NbHfC2 (P4/mmm, #123), Ti incorporated on the Hf sublattice, 1/8 substitution by r2SCAN+SOC (remark: doubtful: it includes the strain energy of another functional's geometry) -> substitution energy E_sub 0.20 eV